Computed values

crystal; space group; theory; remark; result
TiNbCo₆; Fm3̄m, no. 225; PET-OMat-S (machine-learned potential); -; "cell volume 376.8 Å³; number of formula units Z 4; volume per atom 11.78 Å³"
SnGe₂; Pnnm, no. 58; PBE; -; cell volume (Z = 2) 145.4 Å³
WMo₂N₃; P6₃/mcm, no. 193; r2SCAN; -; "cell volume (Z = 4) 241.0 Å³; volume per atom 10.04 Å³"
VAu3; P4/nmm; r2SCAN; -; cell volume (Z = 2) 132.5 Å³
CaGa2Se2Te2; C2; PBEsol; -; cell volume (Z = 2) 403.0 Å³
TiPd3Zn2; P4/mmm; PET-OMat-S (machine-learned potential); -; "cell volume 89.20 Å³; number of formula units Z 1"
WCo₃PtNi₃; P4̄m2, no. 115; CHGNet 0.3.0 (machine-learned potential); -; "cell volume 95.36 Å³; number of formula units Z 1"
H₂ZnSO₅; P1̄, no. 2; PET-MAD-S 1.6 (machine-learned potential); doubtful; cell volume (Z = 2) 177.1 Å³
Ta2WNb; F-43m; TPSS; -; cell volume (Z = 4) 277.1 Å³
TiNb₃Ir₄; P4/mmm, no. 123; r2SCAN; -; cell volume (Z = 1) 124.9 Å³
In₄PN₃; P4̄3m, no. 215; PBEsol; -; cell volume (8 atoms) 141.5 Å³
La₂H₂TeF₂; R3̄m, no. 166; HSE06; -; cell volume (hexagonal axes, 21 atoms) 368.8 Å³